wurtzite-derived BeSiN2, Be 1s core level, reference: beryllium, in space group 194
functional: r2SCAN
binding energy from the valence band top: 110.40 eV
binding energy shift: -1.40 eV
initial state part of the shift: -3.13 eV
screening part of the shift: 1.73 eV

ordered Mg0.75Cd0.25Te in P-43m, Te 3d5/2 core level
functional: HSE06
binding energy from the valence band top: 568.45 eV

K2NiF4-type La2NiO4, La 3d5/2 core level
functional: HSE06
binding energy from the valence band top: 827.03 eV

barium yttrium oxide (Ba3Y4O9) in R32, Y 3d core level, reference: yttrium, in space group 194
functional: r2SCAN
binding energy from the valence band top: 154.34 eV
binding energy shift: -1.46 eV
initial state part of the shift: -3.79 eV
screening part of the shift: 2.33 eV

Sr2Nb2O7 in Cmcm, O 1s core level
functional: HSE06
binding energy from the valence band top: 526.50 eV

scandium chromium oxide (ScCrO3) in Pnma, Cr 2p core level, reference: chromium, in space group 229
functional: r2SCAN
binding energy from the valence band top: 574.99 eV
binding energy shift: 0.73 eV
initial state part of the shift: -1.34 eV
screening part of the shift: 2.08 eV

KBiO3 in Pn-3, O 1s core level, reference: IrO2, in space group 136
functional: r2SCAN
binding energy from the valence band top: 527.50 eV
binding energy shift: -2.50 eV
initial state part of the shift: -3.42 eV
screening part of the shift: 0.91 eV

beta-Cu2V2O7, V 2p3/2 core level
functional: HSE06
binding energy from the valence band top: 514.00 eV

delafossite CuGaO2 in R-3m, O 1s core level
functional: HSE06
binding energy from the valence band top: 528.97 eV

ordered CdTe0.75Se0.25 in P-43m, Se 3d5/2 core level
functional: HSE06
binding energy from the valence band top: 52.60 eV

ordered Ge0.75Si0.25O2 in P3221, O 1s core level
functional: HSE06
binding energy from the valence band top: 527.30 eV